{"formula": "MgSnSb", "sg": "Cm, monoclinic", "case": "119Sn Mössbauer effect", "xc": "r2SCAN+rVV10", "mean isomer shift against CaSnO3 or SnO2 [mm/s]": 2.11}
{"formula": "Hf2GaSb3", "sg": "P-4m2, tetragonal", "case": "(001) surface, Sb-terminated, with Hf beneath", "xc": "r2SCAN", "outer atoms move out from slab middle (Sb) [Å]": -0.12}
{"formula": "W3Ga", "sg": "Pm-3n, cubic", "xc": "r2SCAN", "volume [Å³/atom]": 15.3}
{"formula": "GdCdSbO", "sg": "P4/nmm, tetragonal", "xc": "r2SCAN", "formation energy [eV/atom]": -1.78}